NaMgSiTeSe2 (C2/m) by r2SCAN => unit cell volume 608.6 Å³, number of formula units Z 4
Pt3Bi4Te2 (P3) by r2SCAN+rVV10 => unit cell volume (36 atoms) 903.2 Å³, volume per atom 25.09 Å³
LiSrCuF6 (P312) by LDA => unit cell volume 110.6 Å³, number of formula units Z 1
Ti2RhCuAl2 (P-6m2) by MACE-MPA-0 (machine-learned potential) => unit-cell volume 88.59 Å³, number of formula units Z 1
Zr2Ti3Si4 (P2_1/c) by PBEsol => conventional cell volume (Z = 2) 285.8 Å³
half-Heusler MgAuSn by PBE => unit cell volume (Z = 4) 275.8 Å³
Bi2OSe2 (P4/nmm) by r2SCAN => cell volume V (Z = 2) 243.1 Å³
LiH2I (P2_1/m) by PET-MAD-S 1.6+D3(BJ) (machine-learned potential) => unit cell volume (8 atoms) 150.7 Å³